Sc3InS6 (space group No. 141), temperature: 300 / r2SCAN meta-GGA / c-axis κ_lat at 300 K from first-principles Boltzmann transport (r²SCAN) 5.87 W m-1 K-1
kotoite-type manganese orthoborate / r²SCAN+U / s11(0 K) 5.49 1/TPa / s22(0 K) 6.69 1/TPa / s33(0 K) 5.79 1/TPa / s12(0 K) -2.13 1/TPa / s13(0 K) -1.63 1/TPa / s23(0 K) -1.31 1/TPa
C12H11Br2CuN3 (space group No. 4) / r²SCAN+rVV10 / computed band gap 1.39 eV
Na3GaBr4 (space group No. 65) / r²SCAN+rVV10 / VB1–VB2 splitting 1.46 eV
costibite (cobalt antimony sulfide) / PET-OMat-S (machine-learned potential) / frequency of the lowest Γ-point optical mode (negative values denote imaginary frequencies) 110.5 cm^-1
LaNiPt2Al4 (space group R-3m) / r2SCAN meta-GGA / bare Drude plasma energy 4.64 eV / minimum unscreened plasma energy over polarizations 3.18 eV / energy of the lowest-lying plasmon 15.42 eV / −ε′/ε″ (633 nm) 0.23 / solar absorptance αs (opaque) 41 % / light transmittance τv of a 10 nm layer 38 %
TiCu on GaP(001) / r2SCAN meta-GGA / interface energy E_int -0.27 J m-2
Tl3AsO4 (thallium(I) arsenate) (space group No. 173), (10-10) facet, top layer Tl, then O and Tl, from the bulk band edges / r2SCAN meta-GGA / surface electron affinity χ 2.65 eV